Computed values

[r2SCAN+rVV10] gadolinium lutetium copper selenide (GdLuCu2Se4) [P2/m]: formation energy = -1.39 eV/atom